| Formula | Space group | System | Functional | Result |
|---|---|---|---|---|
| Ti | Im-3m | - | PBEsol+DMFT | largest lasting moment of a d shell in the paramagnet 0.335 μB; largest instantaneous moment of a d shell 1.717 μB; mass enhancement of the quasiparticles 1.298 |
| Ni₂CaSb₂O₄Se₂ | I4/mmm | +1.2% uniaxial strain along [110] | PBEsol+DMFT | largest lasting moment of a d shell in the paramagnet 0.128 μB; largest instantaneous moment of a d shell 1.024 μB; mass enhancement of the quasiparticles 1.369 |
| half-Heusler TiRhSb | F-43m | - | PBEsol+DMFT | largest lasting moment of a d shell in the paramagnet 0.044 μB; largest instantaneous moment of a d shell 1.585 μB |
| AlZnRh₂ | Fm3̄m | -1% uniaxial strain along [001] | PBEsol+DMFT | largest lasting moment of a d shell in the paramagnet 0.040 μB; largest instantaneous moment of a d shell 1.098 μB; mass enhancement of the quasiparticles 1.103 |